Computed values

wurtzite-stannite MnCu$_2$GeSe$_4$ by r²SCAN -> root mean square displacement (RMSD) of Cu along the crystallographic a axis at 298 K 0.135 Å, root mean square displacement (RMSD) of Cu along the crystallographic b axis at 298 K 0.139 Å, rms vibrational amplitude of copper in the c direction at 298 K 0.130 Å, root mean square displacement (RMSD) of Mn along the crystallographic a axis at 298 K 0.120 Å, root mean square displacement (RMSD) of Mn along the crystallographic b axis at 298 K 0.129 Å, rms vibrational amplitude of manganese in the c direction at 298 K 0.121 Å
monoclinic MoYCa$_2$O$_6$ (#14) by r²SCAN+U -> root mean square displacement (RMSD) of Mo along the crystallographic a axis at 298 K 0.057 Å, root mean square displacement (RMSD) of Mo along the crystallographic b axis at 298 K 0.057 Å, rms vibrational amplitude of molybdenum in the c direction at 298 K 0.057 Å, root mean square displacement (RMSD) of O along the crystallographic a axis at 298 K 0.089 Å, root mean square displacement (RMSD) of O along the crystallographic b axis at 298 K 0.089 Å, rms vibrational amplitude of oxygen in the c direction at 298 K 0.093 Å